First-principles data

When WC-type CrC is calculated with MACE-MPA-0 (machine-learned potential), the unit cell volume is 16.35 Å³ and the number of atoms in the cell is 2.